DFT results

When tetragonal Ba3Hf2S7 (I4/mmm) (under +1.2% shear between [110] and [001]) is calculated with PBEsol, the electron effective mass is 0.23 m0.

When an O vacancy (V_O) in tetragonal Cd2OSe (I-42d) (growth conditions most conducive to defect formation) is calculated with r²SCAN with HSE06 band edges (remark: further charges may be stable), the formation energy in the +2 charge state with the Fermi level at the valence band maximum is -1.08 eV and the formation energy in the 0 charge state with the Fermi level at the valence band maximum is 0.43 eV.